Compound  Space group  Method  Result
Y2TiO5  C2/m  DFT-r2SCAN  conventional cell volume 417.0 Å³; number of atoms in the cell 32; volume per atom 13.03 Å³
SnTaNbO6  Cm  DFT-HSE06  conventional cell volume 271.0 Å³; number of atoms in the cell 18